r²SCAN+rVV10 gives CrPSe3 in C2/m a volume of the conventional unit cell (20 atoms) of 444.8 Å³.